Ba2GaTaO6 (barium gallium tantalum oxide) in Fm-3m by PBEsol → elastic Debye temperature 476.7 K
intermetallic VZn3 in P6_3/mmc by SevenNet-0 (machine-learned potential) → elastic Debye temperature 241.4 K